DFT results

| Crystal | Symmetry | Case | Method | Result |
|---|---|---|---|---|
| Mg5CdO6 | P-6m2 | on the lattice of Mg5ZnO6 | HSE06+BSE | EB of the lowest-lying direct exciton 0.732 eV; energy of the first bright exciton 2.662 eV; reflectance (589 nm) 9.284 %; RI at 589 nm 1.876 |
| Ba2Au6SnSb | No. 12 | - | DFT (r2SCAN) | 5p-projected electron count per Ba site in the occupied bands 6.0; EF-referenced center of mass of the occupied Ba 5p partial DOS -13.97 eV; 5d-projected electron count per Au site in the occupied bands 9.8; EF-referenced center of mass of the occupied Au 5d partial DOS -4.53 eV; 5s-projected electron count per Sn site in the occupied bands 1.6; EF-referenced center of mass of the occupied Sn 5s partial DOS -7.65 eV |
| vertical Mo0.5W0.5Te2/HfSeS heterostructure of monolayers | - | - | r2SCAN+rVV10 | binding energy Eb 15.48 meV Å⁻²; interlayer distance 3.598 Å; interface dipole energy -0.12 eV |
| BaSrAuZn | No. 38 | - | DFT (r2SCAN) | imaginary part of the interband dielectric function at 0.5 eV 63; imaginary part of the interband dielectric function at 0.75 eV 50; imaginary part of the interband dielectric function at 1 eV 33; imaginary part of the interband dielectric function at 1.25 eV 22; imaginary part of the interband dielectric function at 1.5 eV 15; imaginary part of the interband dielectric function at 2 eV 8.0 |